According to r2SCAN, Zr4Ni2Ga5 in P2/m, No. 10 has an average partial charge on zirconium by Bader partitioning of 1.40 e, an average partial charge on nickel by Bader partitioning of -1.16 e and an average partial charge on gallium by Bader partitioning of -0.66 e. According to GAM, La2FeGe4 in Amm2, No. 38 has a N(E) within ~0.4 eV of EF of 0.653 states/eV per atom, a spin polarization near the Fermi level of -22.13 % and a maximum spin magnetic moment on a single atom of 2.007 μ_B. At the r2SCAN level, Li2AcPuF8 in I-4, No. 82 shows a m*_DOS (electrons) of 34 m_e, a CB effective density of states at 300 K of 5.1e+21 cm^-3, a spacing of the two lowest conduction bands in the spin channel of the CBM of 0.12 eV, an energy offset to the CBM of the other spin channel of 1.62 eV, a hole DOS mass mdh of 35 m_e and a valence-band effective DOS at 300 K of 5.1e+21 cm^-3. At the SOGGA level, RuRhP in F-43m, No. 216 shows a wavenumber of the lowest-lying optical phonon at the Brillouin zone centre (negative if imaginary) of 220.5 1/cm. According to r2SCAN, Hf2Ti4Al3C3 in C2/c, No. 15 has a worst-axis resistivity scaling figure of merit ρ0 × λ of 55.5 ×10⁻¹⁶ Ω m². At the r2SCAN level, InGa3NP2As in Pmm2, No. 25 (-3% equibiaxial strain in (001)) shows a wavenumber of the lowest-lying optical phonon at the Brillouin zone centre (negative if imaginary) of 74.63 1/cm. At the r2SCAN level, YAgInSn in Pmmm, No. 47 shows a lightness in the CIE L*a*b* color space of 85, a CIE a* of -1, a b* (CIELAB color) of 4 and a C* (CIELAB color) of 4. At the r2SCAN level, Li13P4N10Br3 in Fm-3m, No. 225 shows an average partial charge on lithium by Bader partitioning of 0.89 e, an average partial charge on phosphorus by Bader partitioning of 3.51 e, an average partial charge on nitrogen by Bader partitioning of -2.29 e and an average partial charge on bromine by Bader partitioning of -0.92 e.